DFT results

OFR2 predicts that BaNbP2 (space group R-3m) (remark: doubtful: it includes the strain energy of another functional's geometry) has an energy of formation of -0.90 eV/atom.

PBEsol predicts that Co3CuAl4 (space group No. 10) (+1.2% uniaxial strain along [001]) has a volume of 12.0 Å³/atom.

r2SCAN+rVV10 with HSE06 band edges predicts that tetragonal MgSiAs2(001) on a cubic SrO(100) substrate has a valence offset (film less substrate) of 1.07 eV and a conduction offset (film less substrate) of -1.95 eV.

DD-RSH-CAM predicts that a N antisite on the B site in Al7BN8 (space group No. 8) has a transition level above valence band (+2/+1) of 1.30 eV, a transition level below conduction band (+2/+1) of 4.66 eV, a transition level above valence band (-1/-2) of 4.36 eV and a transition level below conduction band (-1/-2) of 1.60 eV.

r2SCAN predicts that Ca2AgF6 (space group No. 2) has a mean electron mass of 8.40 m_e.

HSE06 gives Ag4Au2TaNbS8 (space group No. 115) (-3% biaxial strain in the (001) plane) (remark: without LO-TO splitting) a top optical phonon of 403 cm-1.

HSE06 with spin–orbit coupling predicts that hole carriers in AgNO3 (space group No. 161) has a Seebeck coefficient at 300 K (doping 1e+18 per cm³) of 786 μV/K, a Seebeck coefficient at 300 K (doping 1e+19 per cm³) of 587 μV/K, a Seebeck coefficient at 300 K (doping 1e+20 per cm³) of 389 μV/K and a Seebeck coefficient at 300 K (doping 1e+21 per cm³) of 195 μV/K.

r2SCAN+DMFT at 600 K with U = 6.9 eV and a fixed double counting gives Co3Pt (space group No. 221) (u: 6.9, double counting: fixed, bands: r2scan, kelvin: 600) a resistivity's change with a tenth of the assumed scattering rate of 38 % and a paramagnet's electronic thermal conductivity at 600 K by DMFT of 49.7 W/(m K).

r2SCAN predicts that Be2PbGeSb4 (space group No. 82) has a net moment of 0.00 μB/atom.

r2SCAN+rVV10 with HSE06 band edges predicts that a MAX-phase Ti2AlN(0001)/spinel ZnRh2O4(111) stack (remark: this method failed a lab check: a barrier's change between two metals on one substrate) has an electron barrier of 0.789 eV and a hole barrier of 2.14 eV.

r2SCAN gives Sr6BiO8 (space group No. 225) a calculated band gap of 0.00 eV.

r2SCAN gives LaRh3Si2 (space group No. 191) an interband ε2 (3 eV) of 10 and an interband ε2 (5 eV) of 7.3.